Q: What does DFT-r2SCAN give for V₄CoIr₄ (I4/mmm)?
A: The real part of the dielectric function at 633 nm is 12 and the ε2 at 633 nm is 46.

Q: What does DFT-r2SCAN give for CrFe₆Ge (Pm3̄)?
A: The real part of the dielectric function at 633 nm is -6.7 and the ε2 at 633 nm is 33.

Q: What does DFT-r2SCAN give for Mn2Fe2Co2GaAl (P-4m2)?
A: The real part of the dielectric function at 633 nm is 2.7 and the ε2 at 633 nm is 25.

Task: estimate the DFT-r2SCAN result for Hf₆RuIn₂ (P6̄2m).
Answer: real part of the dielectric function at 633 nm 2.9 and ε2 at 633 nm 17

Q: What does DFT-r2SCAN give for MoCo₃Ga₂ (P4/mmm)?
A: The real part of the dielectric function at 633 nm is 3.6 and the ε2 at 633 nm is 19.

Q: What does DFT-r2SCAN give for Ba₄SrInAl₅ (P6̄m2)?
A: The real part of the dielectric function at 633 nm is -0.40 and the ε2 at 633 nm is 17.

Task: estimate the DFT-r2SCAN result for Y4Mg3Al (R-3m).
Answer: real part of the dielectric function at 633 nm 0.55 and ε2 at 633 nm 18

Task: estimate the DFT-r2SCAN result for URu₆P₄ (P6̄m2).
Answer: real part of the dielectric function at 633 nm 8.5 and ε2 at 633 nm 24

Q: What does DFT-r2SCAN give for YNiCu (P-6m2)?
A: The real part of the dielectric function at 633 nm is -5.2 and the ε2 at 633 nm is 21.

Task: estimate the DFT-r2SCAN result for Y₂RuGaC (P4/mmm).
Answer: real part of the dielectric function at 633 nm 0.47 and ε2 at 633 nm 22

Q: What does DFT-r2SCAN give for CaZnPb (P6₃/mmc)?
A: The real part of the dielectric function at 633 nm is 5.9 and the ε2 at 633 nm is 39.

Task: estimate the DFT-r2SCAN result for Cu2Ag5Au5 (C2/m).
Answer: real part of the dielectric function at 633 nm -13 and ε2 at 633 nm 2.8

Task: estimate the DFT-r2SCAN result for La₂NiPN (P2₁/m).
Answer: real part of the dielectric function at 633 nm 7.4 and ε2 at 633 nm 11

Q: What does DFT-r2SCAN give for LaPd2Al10 (Fmmm)?
A: The real part of the dielectric function at 633 nm is -17 and the ε2 at 633 nm is 31.

Q: What does DFT-r2SCAN give for Ni₉InSb₂ (P4/mmm)?
A: The real part of the dielectric function at 633 nm is -13 and the ε2 at 633 nm is 20.

Q: What does DFT-r2SCAN give for Y2NiGe (P21/m)?
A: The real part of the dielectric function at 633 nm is 2.4 and the ε2 at 633 nm is 18.